Simulation summary

Compound  Symmetry  System  Method  Result
CoSbTe  Pmn21  -  MACE-MPA-0 (machine-learned potential)  Voigt–Reuss–Hill shear modulus 57.31 GPa; Hill-averaged Young's modulus 143.5 GPa; Poisson's ratio (Hill) 0.252; polycrystalline P-wave velocity 4.636 km/s; v$_{t}$ (polycrystal) 2.668 km/s; elastic Debye temperature θ$_{D}$ 318.7 K
orthorhombic MnNi$_{3}$Se$_{2}$S$_{2}$  Cmm2, no. 35  -  SevenNet-l3i5 (machine-learned potential)  Voigt–Reuss–Hill shear modulus 12.66 GPa; Hill-averaged Young's modulus 33.54 GPa; Poisson's ratio (Hill) 0.325; polycrystalline P-wave velocity 3.024 km/s; v$_{t}$ (polycrystal) 1.541 km/s; elastic Debye temperature θ$_{D}$ 197.5 K
rhombohedral Na$_{2}$HgSnCl$_{6}$  R3, no. 146  -  r2SCAN  Voigt–Reuss–Hill shear modulus 7.94 GPa; Hill-averaged Young's modulus 21.81 GPa; stiffness matrix element C11 39.00 GPa; stiffness matrix element C12 23.82 GPa; stiffness matrix element C13 23.79 GPa
cubic ordered Hf$_{3}$Sn$_{0.5}$Si$_{0.5}$  Pm-3, no. 200  -  PET-OMAD-S (machine-learned potential)  Voigt–Reuss–Hill shear modulus 47.33 GPa; Hill-averaged Young's modulus 124.7 GPa; stiffness matrix element C11 222.0 GPa; stiffness matrix element C12 59.36 GPa; stiffness matrix element C44 32.41 GPa; Poisson's ratio (Hill) 0.317
orthorhombic Ga$_{5}$ScN$_{6}$  Pmm2, no. 25  -  PET-OMat-S (machine-learned potential)  Voigt–Reuss–Hill shear modulus 82.05 GPa; Hill-averaged Young's modulus 209.7 GPa; Poisson's ratio (Hill) 0.278; polycrystalline P-wave velocity 7.027 km/s; v$_{t}$ (polycrystal) 3.898 km/s; elastic Debye temperature θ$_{D}$ 560.9 K
rhombohedral MgLu$_{2}$SiO$_{6}$  R-3, no. 148  -  PBEsol  Voigt–Reuss–Hill shear modulus 75.27 GPa; Hill-averaged Young's modulus 194.3 GPa; stiffness matrix element C11 318.8 GPa; stiffness matrix element C12 125.1 GPa; stiffness matrix element C13 54.37 GPa
AuCu2VSe4  P-42m  -  PET-MAD-S 1.6 (machine-learned potential)  Voigt–Reuss–Hill shear modulus 19.55 GPa; Hill-averaged Young's modulus 49.71 GPa; stiffness matrix element C11 72.40 GPa; stiffness matrix element C12 21.09 GPa; stiffness matrix element C13 15.26 GPa; stiffness matrix element C33 78.57 GPa
BaAuN  C2/c  -  PET-OMat-S (machine-learned potential)  Voigt–Reuss–Hill shear modulus 16.96 GPa; Hill-averaged Young's modulus 44.68 GPa; Poisson's ratio (Hill) 0.317; polycrystalline P-wave velocity 2.806 km/s; v$_{t}$ (polycrystal) 1.451 km/s; elastic Debye temperature θ$_{D}$ 167.8 K
tetragonal HgSiN$_{2}$  I-42d, no. 122  -  r2SCAN  Voigt–Reuss–Hill shear modulus 86.45 GPa; Hill-averaged Young's modulus 225.0 GPa; stiffness matrix element C11 289.1 GPa; stiffness matrix element C12 134.0 GPa; stiffness matrix element C13 151.3 GPa
tetragonal Li$_{4}$OI$_{2}$  I4/mmm, no. 139  -  PBEsol  Voigt–Reuss–Hill shear modulus 17.47 GPa; Hill-averaged Young's modulus 42.19 GPa; stiffness matrix element C11 63.99 GPa; stiffness matrix element C12 18.64 GPa; stiffness matrix element C13 15.14 GPa
cubic Rb$_{2}$PoCl$_{6}$  Fm-3m, no. 225  -  PET-MAD-S 1.6 (machine-learned potential)  Voigt–Reuss–Hill shear modulus 7.63 GPa; Hill-averaged Young's modulus 19.65 GPa; stiffness matrix element C11 22.98 GPa; stiffness matrix element C12 11.66 GPa; stiffness matrix element C44 9.32 GPa; Poisson's ratio (Hill) 0.288
monoclinic KNaTeBr$_{2}$Cl$_{4}$  C2, no. 5  -  PBEsol  Voigt–Reuss–Hill shear modulus 3.51 GPa; Hill-averaged Young's modulus 9.51 GPa; highest phonon frequency at q = 0 for the cell used in the calculation 261.1 1/cm; excess enthalpy over a mechanical mixture of P312 KNaTeBr$_{6}$ and P312 KNaTeCl$_{6}$ -0.716 meV atom⁻¹; Poisson's ratio (Hill) 0.353; polycrystalline P-wave velocity 2.357 km/s
NaAcPH  P4/nmm  -  SevenNet-0 (machine-learned potential)  Voigt–Reuss–Hill shear modulus 22.76 GPa; Hill-averaged Young's modulus 60.03 GPa; stiffness matrix element C11 105.7 GPa; stiffness matrix element C12 23.66 GPa; stiffness matrix element C13 46.21 GPa; stiffness matrix element C33 60.83 GPa
orthorhombic ordered Ba$_{0.5}$Sr$_{0.5}$PtGe$_{3}$  Amm2, no. 38  -  PET-OMAD-S (machine-learned potential)  Voigt–Reuss–Hill shear modulus 36.02 GPa; Hill-averaged Young's modulus 94.07 GPa; Poisson's ratio (Hill) 0.306; polycrystalline P-wave velocity 3.905 km/s; v$_{t}$ (polycrystal) 2.066 km/s; elastic Debye temperature θ$_{D}$ 250.5 K
orthorhombic LaSi$_{5}$  Immm, no. 71  -  PET-OMAD-S (machine-learned potential)  Voigt–Reuss–Hill shear modulus 56.04 GPa; Hill-averaged Young's modulus 138.4 GPa; highest phonon frequency at q = 0 for the cell used in the calculation 391.5 1/cm; Poisson's ratio (Hill) 0.235; polycrystalline P-wave velocity 6.103 km/s; v$_{t}$ (polycrystal) 3.591 km/s
Na6OTe2  Fm-3m  -  MACE-MPA-0 (machine-learned potential)  Voigt–Reuss–Hill shear modulus 14.14 GPa; Hill-averaged Young's modulus 35.46 GPa; stiffness matrix element C11 46.40 GPa; stiffness matrix element C12 12.74 GPa; stiffness matrix element C44 12.59 GPa; Poisson's ratio (Hill) 0.253
monoclinic HgTl$_{2}$PbCl$_{4}$  C2/m, no. 12  -  PET-OMAD-S (machine-learned potential)  Voigt–Reuss–Hill shear modulus 7.32 GPa; Hill-averaged Young's modulus 19.48 GPa; Poisson's ratio (Hill) 0.330; polycrystalline P-wave velocity 2.069 km/s; v$_{t}$ (polycrystal) 1.042 km/s; elastic Debye temperature θ$_{D}$ 112.6 K
monoclinic CaThI$_{4}$Br$_{2}$  C2, no. 5  -  PET-MAD-S 1.6+D3(BJ) (machine-learned potential)  Voigt–Reuss–Hill shear modulus 7.39 GPa; Hill-averaged Young's modulus 18.49 GPa; highest phonon frequency at q = 0 for the cell used in the calculation 206.3 1/cm; excess enthalpy over a mechanical mixture of C2/m CaThI$_{6}$ and C2/m CaThBr$_{6}$ 7.148 meV atom⁻¹; Poisson's ratio (Hill) 0.252
orthorhombic KRbTiCl$_{5}$  Pmm2, no. 25  2/2 superlattice  MACE-MPA-0 (machine-learned potential)  Voigt–Reuss–Hill shear modulus 5.46 GPa; Hill-averaged Young's modulus 14.65 GPa; Poisson's ratio (Hill) 0.342; polycrystalline P-wave velocity 3.123 km/s; v$_{t}$ (polycrystal) 1.529 km/s; elastic Debye temperature θ$_{D}$ 162.6 K
orthorhombic BaTcN$_{3}$  Cmcm, no. 63  -  PBEsol  Voigt–Reuss–Hill shear modulus 36.12 GPa; Hill-averaged Young's modulus 95.52 GPa; Poisson's ratio (Hill) 0.322; polycrystalline P-wave velocity 4.859 km/s; v$_{t}$ (polycrystal) 2.488 km/s; elastic Debye temperature θ$_{D}$ 330.8 K
triclinic HgGaAlTe$_{3}$Se  P1, no. 1  -  SevenNet-l3i5+D3(BJ) (machine-learned potential)  Voigt–Reuss–Hill shear modulus 15.63 GPa; Hill-averaged Young's modulus 40.30 GPa; highest phonon frequency at q = 0 for the cell used in the calculation 335.6 1/cm; Poisson's ratio (Hill) 0.289; polycrystalline P-wave velocity 2.972 km/s; v$_{t}$ (polycrystal) 1.619 km/s
Ti6GaC  R-3  -  MACE-MPA-0 (machine-learned potential)  Voigt–Reuss–Hill shear modulus 41.76 GPa; Hill-averaged Young's modulus 112.4 GPa; stiffness matrix element C11 199.1 GPa; stiffness matrix element C12 93.48 GPa; stiffness matrix element C13 76.66 GPa; stiffness matrix element C33 205.4 GPa
RhNaF6  R-3  -  SevenNet-l3i5 (machine-learned potential)  Voigt–Reuss–Hill shear modulus 7.65 GPa; Hill-averaged Young's modulus 18.01 GPa; stiffness matrix element C11 15.94 GPa; stiffness matrix element C12 -0.55 GPa; stiffness matrix element C13 9.51 GPa; stiffness matrix element C33 30.66 GPa
orthorhombic Ga$_{2}$Al$_{2}$As$_{3}$Bi  Cmm2, no. 35  -  PET-OMAD-S (machine-learned potential)  Voigt–Reuss–Hill shear modulus 30.02 GPa; Hill-averaged Young's modulus 76.46 GPa; Poisson's ratio (Hill) 0.273; polycrystalline P-wave velocity 4.288 km/s; v$_{t}$ (polycrystal) 2.395 km/s; elastic Debye temperature θ$_{D}$ 271.9 K
Zn2SnGeAs4  I-4  -  SevenNet-l3i5 (machine-learned potential)  Voigt–Reuss–Hill shear modulus 19.97 GPa; Hill-averaged Young's modulus 53.42 GPa; stiffness matrix element C11 73.33 GPa; stiffness matrix element C12 46.25 GPa; stiffness matrix element C13 44.71 GPa; stiffness matrix element C33 75.76 GPa
monoclinic Y$_{4}$Zr$_{2}$C$_{5}$N  Cm, no. 8  -  PET-OMat-S (machine-learned potential)  Voigt–Reuss–Hill shear modulus 88.90 GPa; Hill-averaged Young's modulus 223.4 GPa; highest phonon frequency at q = 0 for the cell used in the calculation 551.8 1/cm; excess enthalpy over a mechanical mixture of P-3m1 Y$_{2}$ZrN$_{3}$ and P-3m1 Y$_{2}$ZrC$_{3}$ 2.893 meV atom⁻¹; Poisson's ratio (Hill) 0.257; polycrystalline P-wave velocity 6.913 km/s
tetragonal ordered BeMg$_{0.5}$Cd$_{0.5}$Se$_{2}$  I-4, no. 82  -  PET-OMat-S (machine-learned potential)  Voigt–Reuss–Hill shear modulus 28.83 GPa; Hill-averaged Young's modulus 74.08 GPa; stiffness matrix element C11 89.73 GPa; stiffness matrix element C12 44.70 GPa; stiffness matrix element C13 44.19 GPa; stiffness matrix element C33 73.27 GPa
CaLaCo4As4  P4/mmm  -  SevenNet-0 (machine-learned potential)  Voigt–Reuss–Hill shear modulus 19.77 GPa; Hill-averaged Young's modulus 55.54 GPa; stiffness matrix element C11 161.8 GPa; stiffness matrix element C12 86.00 GPa; stiffness matrix element C13 87.72 GPa; stiffness matrix element C33 89.75 GPa
monoclinic ordered CuBS$_{0.5}$Se$_{1.5}$  C2, no. 5  -  optPBE-vdW  Voigt–Reuss–Hill shear modulus 47.68 GPa; Hill-averaged Young's modulus 121.4 GPa; Poisson's ratio (Hill) 0.274; polycrystalline P-wave velocity 5.445 km/s; v$_{t}$ (polycrystal) 3.040 km/s; elastic Debye temperature θ$_{D}$ 393.4 K
monoclinic AuCdGaTe$_{3}$  Cm, no. 8  -  PBEsol  Voigt–Reuss–Hill shear modulus 16.96 GPa; Hill-averaged Young's modulus 45.61 GPa; Poisson's ratio (Hill) 0.345; polycrystalline P-wave velocity 3.251 km/s; v$_{t}$ (polycrystal) 1.581 km/s; elastic Debye temperature θ$_{D}$ 168.2 K
orthorhombic ordered Mg$_{0.75}$Cd$_{0.25}$O  Cmmm, no. 65  -  PBEsol  Voigt–Reuss–Hill shear modulus 92.06 GPa; Hill-averaged Young's modulus 230.3 GPa; Poisson's ratio (Hill) 0.251; polycrystalline P-wave velocity 7.452 km/s; v$_{t}$ (polycrystal) 4.296 km/s
Rb4SeSO6  P3m1  -  PBEsol  Voigt–Reuss–Hill shear modulus 7.24 GPa; Hill-averaged Young's modulus 19.85 GPa; stiffness matrix element C11 44.95 GPa; stiffness matrix element C12 22.75 GPa; stiffness matrix element C13 17.14 GPa; stiffness matrix element C33 32.39 GPa